Calculated properties

C₂₄H₁₈Cu₂I₂N₄O₃ (C2); r2SCAN+rVV10 shifted to the HSE06 gap; computed onset above band gap 0.07 eV; onset of direct absorption at 10 per μm 3.05 eV; direct absorption at 589 nm 0.00 per μm; efficiency of an ideal solar cell 0.5 μm thick by direct absorption 11.2 %
MnPaSeS2 (P21/m); r2SCAN shifted to the HSE06 gap; computed onset above band gap 0.10 eV; onset of direct absorption at 10 per μm 1.24 eV; direct absorption at 589 nm 9.4 per μm; efficiency of an ideal solar cell 0.5 μm thick by direct absorption 29.7 %
K₂HgSe₂ (C2/m); r2SCAN+rVV10 shifted to the HSE06 gap; computed onset above band gap 0.56 eV; onset of direct absorption at 10 per μm 4.12 eV; direct absorption at 589 nm 0.00 per μm; efficiency of an ideal solar cell 0.5 μm thick by direct absorption 2.9 %
CsBaAs₃ (C2/m); r2SCAN+rVV10 shifted to the HSE06 gap; computed onset above band gap 0.14 eV; onset of direct absorption at 10 per μm 2.44 eV; direct absorption at 589 nm 5.9 per μm; efficiency of an ideal solar cell 0.5 μm thick by direct absorption 28.4 %
Sr₃CaMnTi₃O₁₂ (Pma2); r2SCAN+U shifted to the HSE06 gap; computed onset above band gap 0.36 eV; onset of direct absorption at 10 per μm 3.77 eV; direct absorption at 589 nm 0.00 per μm; efficiency of an ideal solar cell 0.5 μm thick by direct absorption 6.2 %
PbY₂O₅ (Pbam); r2SCAN shifted to the HSE06 gap; computed onset above band gap 0.23 eV; onset of direct absorption at 10 per μm 4.03 eV; direct absorption at 589 nm 0.00 per μm; efficiency of an ideal solar cell 0.5 μm thick by direct absorption 8.2 %
NaInNpBr₆ (P3̄1c); r2SCAN+rVV10 shifted to the HSE06 gap; computed onset above band gap 0.22 eV; onset of direct absorption at 10 per μm 1.76 eV; direct absorption at 589 nm 1.3 per μm; efficiency of an ideal solar cell 0.5 μm thick by direct absorption 19.8 %
Sn₃TeSeS (P2₁/m); r2SCAN+rVV10 shifted to the HSE06 gap; computed onset above band gap 0.62 eV; onset of direct absorption at 10 per μm 1.75 eV; direct absorption at 589 nm 30 per μm; efficiency of an ideal solar cell 0.5 μm thick by direct absorption 10.9 %
La₂InGaSe₅ (Cmc2₁); r2SCAN+rVV10 shifted to the HSE06 gap; computed onset above band gap 0.30 eV; onset of direct absorption at 10 per μm 2.36 eV; direct absorption at 589 nm 4.4 per μm; efficiency of an ideal solar cell 0.5 μm thick by direct absorption 23.1 %
AgBiSeS (P6₃mc); r2SCAN shifted to the HSE06 gap + SOC; computed onset above band gap 0.20 eV; onset of direct absorption at 10 per μm 1.43 eV; direct absorption at 589 nm 34 per μm; efficiency of an ideal solar cell 0.5 μm thick by direct absorption 24.5 %
CaMoSiO₅ (C2/c); r2SCAN+U shifted to the HSE06 gap; computed onset above band gap 0.35 eV; onset of direct absorption at 10 per μm 1.53 eV; efficiency of an ideal solar cell 0.5 μm thick by direct absorption 21.4 %
RbKZnPb (Amm2); r2SCAN shifted to the HSE06 gap + SOC; computed onset above band gap 0.34 eV; onset of direct absorption at 10 per μm 1.30 eV; direct absorption at 589 nm 63 per μm; efficiency of an ideal solar cell 0.5 μm thick by direct absorption 10.9 %
Rb₃Cd₂CrCl₉ (C2/m); r2SCAN+U+rVV10 shifted to the HSE06 gap; computed onset above band gap 0.15 eV; onset of direct absorption at 10 per μm 5.07 eV; direct absorption at 589 nm 0.00 per μm; efficiency of an ideal solar cell 0.5 μm thick by direct absorption 14.5 %
K3Pr3ZrS8 (R-3m); r2SCAN+rVV10 shifted to the HSE06 gap (remark: 4f levels left out); computed onset above band gap 0.45 eV; onset of direct absorption at 10 per μm 3.44 eV; direct absorption at 589 nm 0.00 per μm; efficiency of an ideal solar cell 0.5 μm thick by direct absorption 3.6 %
MgV₄O₈ (Pm); r2SCAN+U shifted to the HSE06 gap; computed onset above band gap 0.29 eV; onset of direct absorption at 10 per μm 1.87 eV; direct absorption at 589 nm 11 per μm; efficiency of an ideal solar cell 0.5 μm thick by direct absorption 22.2 %
ordered InSe₀.₇₅S₀.₂₅ (Pmn2₁); r2SCAN+rVV10 shifted to the HSE06 gap; computed onset above band gap 0.73 eV; onset of direct absorption at 10 per μm 2.39 eV; direct absorption at 589 nm 6.8 per μm; efficiency of an ideal solar cell 0.5 μm thick by direct absorption 14.6 %
NaCuBr₄ (P2₁/c); r2SCAN+rVV10 shifted to the HSE06 gap; computed onset above band gap 0.22 eV; onset of direct absorption at 10 per μm 1.56 eV; direct absorption at 589 nm 37 per μm; efficiency of an ideal solar cell 0.5 μm thick by direct absorption 25.6 %
Ba5P2OSe (Cmc21); r2SCAN+rVV10 shifted to the HSE06 gap; computed onset above band gap 0.05 eV; onset of direct absorption at 10 per μm 2.33 eV; direct absorption at 589 nm 4.1 per μm; efficiency of an ideal solar cell 0.5 μm thick by direct absorption 30.6 %
Ni3Cr2O8 (C2221); r2SCAN+U shifted to the HSE06 gap; computed onset above band gap 0.21 eV; onset of direct absorption at 10 per μm 1.98 eV; direct absorption at 589 nm 14 per μm; efficiency of an ideal solar cell 0.5 μm thick by direct absorption 17.9 %
K3ZrS3 (C2/m); r2SCAN+rVV10 shifted to the HSE06 gap; computed onset above band gap 0.24 eV; onset of direct absorption at 10 per μm 1.50 eV; efficiency of an ideal solar cell 0.5 μm thick by direct absorption 23.9 %
Rb2CeSnSe4 (P2/m); r2SCAN+rVV10 shifted to the HSE06 gap; computed onset above band gap 0.14 eV; onset of direct absorption at 10 per μm 1.32 eV; direct absorption at 589 nm 2.0 per μm; efficiency of an ideal solar cell 0.5 μm thick by direct absorption 23.6 %
Na₂CuPd₂O₆ (C2/m); r2SCAN shifted to the HSE06 gap; computed onset above band gap 0.13 eV; onset of direct absorption at 10 per μm 3.23 eV; direct absorption at 589 nm 0.00 per μm; efficiency of an ideal solar cell 0.5 μm thick by direct absorption 8.4 %
Y2Ag5F12 (C2/m); r2SCAN shifted to the HSE06 gap; computed onset above band gap 0.01 eV; onset of direct absorption at 10 per μm 1.97 eV; direct absorption at 589 nm 6.9 per μm; efficiency of an ideal solar cell 0.5 μm thick by direct absorption 21.1 %
Sr5Te4S (I4/mmm); r2SCAN+rVV10 shifted to the HSE06 gap; computed onset above band gap 0.64 eV; onset of direct absorption at 10 per μm 3.38 eV; direct absorption at 589 nm 0.00 per μm; efficiency of an ideal solar cell 0.5 μm thick by direct absorption 3.3 %